[r²SCAN] Li3YO3 (space group Pm-3m): unit cell volume (Z = 1) = 86.73 Å³
[r²SCAN+U] tetragonal MnCoMg14O16 (space group P4/mmm, tetragonal): unit-cell volume = 302.1 Å³, number of atoms in the cell = 32
[SevenNet-0+D3(BJ) (machine-learned potential)] stannite-type copper zinc germanium selenide: cell volume V = 345.9 Å³, number of atoms in the cell = 16
[r²SCAN] stannite Ag2ZnSiSe4 (space group I-42m): conventional cell volume (16 atoms) = 386.4 Å³
[MACE-MPA-0 (machine-learned potential)] tetragonal BiSrBaSb5 (space group P4/mmm, tetragonal): cell volume = 248.7 Å³, number of atoms in the cell = 8, volume per atom = 31.09 Å³
[MACE-MPA-0 (machine-learned potential)] zinc blende lithium iodide (space group F-43m, cubic): unit-cell volume (8 atoms) = 267.9 Å³
[r²SCAN] rhombohedral Fe3Y (space group R-3m, rhombohedral): unit cell volume (hexagonal axes) = 567.7 Å³, number of atoms in the cell = 36
[r²SCAN] YTiPt (space group P-62m): conventional cell volume = 185.6 Å³, number of atoms in the cell = 9